At the r2SCAN+rVV10 level, HfTeS (space group P3m1) shows an onset of interband transitions of 0.78 eV, a localized surface plasmon resonance quality factor −ε$_1$/ε$_2$ at 633 nm of 0.13, a solar energy absorption of an opaque layer of 59 %, a hyperbolic spectral bandwidth Δ(ħω) of 0.00 eV and an average interband contribution to Im(ε) in the 800–2500 nm range of 5.6.